First-principles data

formula  space group  system  functional  thermoelectric power at 900 K and a carrier density of 1e+18 cm⁻³ [μV/K]  thermoelectric power at 900 K and a carrier density of 1e+19 cm⁻³ [μV/K]  thermoelectric power at 900 K and a carrier density of 1e+20 cm⁻³ [μV/K]  thermoelectric power at 900 K and a carrier density of 1e+21 cm⁻³ [μV/K]
AlSiSe3  P-31m  holes  r²SCAN + spin-orbit coupling  757  559  360  159